First-principles data

Calculations on AlBaZn$_{11}$ (C2/m) with DFT-r2SCAN yield a real part ε$_1$ of the complex permittivity for 633 nm light of -24 and an imaginary dielectric function ε$_2$(633 nm) of 40.